DFT results

Crystal; Functional; out-of-plane interlayer force constant per unit area [GPa/nm]; Shear stiffness [GPa/nm]; Interlayer gap between outermost atomic planes [Å]
AcTe3 homobilayer; r2SCAN+rVV10; 43.1; 11.7; 3.76
bilayer CrSiTe3; r2SCAN+rVV10; 41.2; 12.6; 3.538